First-principles data

PET-OMat-S+D3(BJ) (machine-learned potential) gives monoclinic I6 Mg1 V2 (C2/m, no. 12) an E<sub>f</sub> of -0.94 eV per atom.
MS2 gives orthorhombic Al4 Ca1 Ni2 Sc1 (Amm2, no. 38) (remark: doubtful: it includes the strain energy of another functional's geometry) an E<sub>f</sub> of -0.50 eV per atom.
r²SCAN+U predicts that orthorhombic Mn1 O4 Pu1 (Cmmm, no. 65) has an E<sub>f</sub> of -2.60 eV per atom.
PBEsol gives hexagonal Cu1 Pb1 Y1 (P6<sub>3</sub>/mmc, no. 194) an E<sub>f</sub> of -0.40 eV per atom.
MACE-MPA-0 (machine-learned potential) gives hexagonal B6 Hf1 Zr2 (P6/mmm, no. 191) an E<sub>f</sub> of -1.01 eV per atom.
PBEsol gives Mg2Zn3Se4Te (R3m) an E<sub>f</sub> of -0.77 eV per atom.
r²SCAN+rVV10 gives Rb2Ce2Te5 (Cmce) an E<sub>f</sub> of -1.38 eV per atom.
MACE-MPA-0 (machine-learned potential) predicts that hexagonal Ni2 W1 (P6/mmm, no. 191) has an E<sub>f</sub> of -0.04 eV per atom.